Simulation summary

With r2SCAN, we obtain for Ge2PPd8 [C2/m, #12] an energy above the ground-state hull of 19 meV atom⁻¹, a cohesive energy of 4.47 eV atom⁻¹, a Fermi-level density of states of 0.31 per eV per atom, a Sommerfeld parameter γ from the bare DOS at E_F of 8.1 mJ/(mol K²) and a density of 10.44 g cm⁻³.